HISS+SOC predicts that the (11-20) face of Cu2YLaO4 (P-3m1, No. 164) (3.7-Å-thick slab) has a theoretical direct band gap of 4.266 eV.

r²SCAN+D3 predicts that livingstonite HgSb4S8 has an enthalpy of formation of -0.29 eV per atom.

r²SCAN + SOC predicts that C16H14N4NiO6S4 (P-1, No. 2) has an Eg (r2SCAN+SOC) of 1.32 eV.

r²SCAN predicts that 197Au Mössbauer spectroscopy of AlAuNiTi (F-43m, No. 216) has an Au Mössbauer ΔEQ of 0.00 mm/s.

r²SCAN predicts that InMoHf2 (P4/mmm, No. 123) has a bulk modulus of 132 GPa.

r²SCAN+rVV10 predicts that Ru (10-11) [P6_3/mmc] on top of ZnS (110) [F-43m] has a minimum atom–atom distance between film and substrate of 2.25 Å and an interfacial dipole of 0.744 eV.

r²SCAN predicts that ZnTi10Sb5 (I422, No. 97) (remark: metallic, and in good metals electrons carry most of the heat) has a K/μ of 1.88, a longitudinal acoustic velocity of 5.68 km s⁻¹, a vt of 3.17 km s⁻¹, an average sound speed v_avg of 3.53 km s⁻¹, a Debye temperature θD of 401 K and a minimum lattice thermal conductivity of 0.97 W/(m·K).

r²SCAN predicts that Ag2BaF6 (C2/c, No. 15) has a Vzz(Ag) of -9.27 ×10²¹ V/m², an Ag quadrupolar asymmetry parameter ηQ of 0.05, a Vzz(Ba) of 7.08 ×10²¹ V/m², a Ba quadrupolar asymmetry parameter ηQ of 0.32, a size of the Ba NMR quadrupolar coupling CQ of 40.4 MHz and a highest-frequency Ba NQR line of 20.6 MHz.

rVV10 gives HP1-silicon disulfide (uniaxial strain ∥ [010]: +1.6%) a lowest zone-centre optic mode frequency (negative when imaginary) of 80.37 cm-1.

r²SCAN gives ZnTa2O6 (zinc tantalate) (Imm2, No. 44) a theoretical bandgap of 3.40 eV. Measurements on ZnTa2O6 (Pbcn) find a band gap of 4.36 eV.

r²SCAN+rVV10 predicts that ThSe2 (001) [Pnma] on top of ThS2 (001) [Pnma] has a work of separation W_sep of 1.69 J/m2, a minimum atom–atom distance between film and substrate of 2.82 Å and an interfacial dipole of 1.41 eV.

HSE06 gives the complex formed by substitutional aluminum on the hafnium site and substitutional lutetium on the hafnium site in monoclinic hafnium oxide (P2_1/c, No. 14) a metastable double acceptor level (-/2-) above Ev of 1.23 eV and a metastable double acceptor level (-/2-) below Ec of 4.46 eV.